La2TiIr3Si4 (space group P-4m2), neutral Si vacancy (site 3 of 3), 30-atom cell
functional: r2SCAN+SOC
density of electronic states g(E) within roughly 0.4 eV on either side of the Fermi level: 0.645 states/eV per atom

Ni6InSb (space group P4/mmm), Sb_Ni× defect (next to 8 Ni and 4 Sb), cell size N_atoms = 32
functional: PBEsol
remark: doubtful: the average over energy may be far from the value at the Fermi level itself, and can even change the other way
density of electronic states g(E) within roughly 0.4 eV on either side of the Fermi level: 0.653 states/eV per atom

ZrTi3Te8 (space group R-3m), ε_[1-100] = -1.5%, uniaxial
functional: HSE06+D3(BJ)
density of electronic states g(E) within roughly 0.4 eV on either side of the Fermi level: 0.247 states/eV per atom

Os2MnCoSn8 (space group P4212), 2 + 2 superlattice
functional: PBEsol
density of electronic states g(E) within roughly 0.4 eV on either side of the Fermi level: 0.577 states/eV per atom
spin polarization around the Fermi energy: -16.81 %
highest spin moment of any atom: 2.746 μ_B

SrCu3 (space group C2/m), N_i× defect, cell size N_atoms = 36
functional: HSE06
density of electronic states g(E) within roughly 0.4 eV on either side of the Fermi level: 0.337 states/eV per atom

Ga3AlP2Sb2 (space group R3m), Cd_Ga defect (site 1 of 3), site fraction 1/12
functional: r²SCAN
density of electronic states g(E) within roughly 0.4 eV on either side of the Fermi level: 0.113 states/eV per atom

Ba2La2InGa3Al4 (space group I4mm), fixed Ba2Sr2InGa3Al4 cell
functional: HSE06
density of electronic states g(E) within roughly 0.4 eV on either side of the Fermi level: 0.577 states/eV per atom

TiNbNi2Si4 (space group P4mm), As_Si defect (site 2 of 3), site fraction 1/16
functional: OFR2
density of electronic states g(E) within roughly 0.4 eV on either side of the Fermi level: 0.581 states/eV per atom
spin polarization around the Fermi energy: -3.75 %
net spin magnetic moment per cell: 3.194 μ_B
highest spin moment of any atom: 0.276 μ_B